Calculated properties

CsCl-type RhZr; vdW-DF-cx; cell volume (Z = 1) 34.72 Å³
EuLi2GeS4 in I-42m, #121; HSE06+D3; volume of the conventional unit cell (16 atoms) 312.2 Å³
intermetallic PdPt2Sn4 in Cm, #8; r2SCAN; unit cell volume (14 atoms) 290.2 Å³
ZrTiCu2Si4 in P4mm; HSE03; cell volume 116.2 Å³; number of formula units Z 1
lanthanum gold sulfide (La5AuS8) in I-4, #82; r2SCAN; cell volume 666.5 Å³; number of atoms in the cell 28
Zn5Hg2S6Se in R3m, #160; PBE; conventional cell volume (hexagonal axes) 941.9 Å³; number of formula units Z 3; volume per atom 22.43 Å³
CaIn2O4 in Fd-3m; HSE06; volume of the conventional unit cell 799.9 Å³; number of formula units Z 8
ordered K2Si0.5Ge0.5Sb2 in I222, #23; AM05; volume of the unit cell 735.8 Å³; number of atoms in the cell 20